La2SnF8 (space group C2/m) by r2SCAN → Sn 5p PDOS per atom integrated over occupied states 0.7, normalized first moment of the occupied Sn 5p projected density of states about the VBM -4.41 eV, F 2p PDOS per atom integrated over occupied states 5.5, normalized first moment of the occupied F 2p projected density of states about the VBM -3.54 eV